[DFT-r2SCAN] OsBeGe (osmium beryllium germanide) (P4/nmm): net moment = 0.00 μB/formula unit